DFT results

| Formula | Space group | Case | Functional | Remark | Result |
|---|---|---|---|---|---|
| Y3Ag3In8 | Immm | - | r2SCAN | - | partial DOS of Y 4d states at EF per eV and Y atom 0.82; partial DOS of Ag 4d states at EF per eV and Ag atom 0.062; partial DOS of In 5s states at EF per eV and In atom 0.045; partial DOS of In 5p states at EF per eV and In atom 0.20 |
| AgMgSn2Te4 | P2/m | (100) slab, terminated by a half-occupied layer of AgMg over 2 Te | r2SCAN+rVV10 | - | surface energy 0.60 J/m² |
| SrNi2As2 | I4/mmm | - | the RPA on formation and cohesion (on r2SCAN's orbitals) | from grey As | E_f (RPA) -0.67 eV/atom |
| InSbTe2 | R3m | 300 K | r2SCAN+rVV10 | - | frequency at 50% cumulative lattice thermal conductivity 32 cm^-1; frequency at 90% cumulative lattice thermal conductivity 106 cm^-1 |
| tungstenite (tungsten disulphide) | P63/mmc | point defect Fe(i) | r2SCAN+rVV10 with HSE06 band edges | - | no. of unpaired e⁻ (charge +1) 3; no. of unpaired e⁻ (charge 0) 2; no. of unpaired e⁻ (charge -1) 1; no. of unpaired e⁻ (charge -2) 0.00 |
| bismuth diselenide (BiSe2) | C2/m | 300 K | r2SCAN+rVV10 | - | phonon thermal conductivity along the a axis 1.2 W/(m·K); lattice contribution to the b-axis thermal conductivity 3.1 W/(m·K); κ_lat (c axis) 1.3 W/(m·K) |
| Ca2FeAl2Si3O13 | P21/m | - | r2SCAN+U shifted to the HSE06 gap | - | index of refraction at 14° to the a-axis for a wavelength of 589 nm 1.82; principal index of refraction at λ = 589 nm with vibration direction 31° from c 1.90; refractive index for 589 nm light polarised at an angle of 28° to the b-axis 1.97 |
| SiTeSe | C2/m | - | r2SCAN+rVV10 | has imaginary modes | most imaginary phonon frequency -31 cm^-1; ω_max 519 cm^-1 |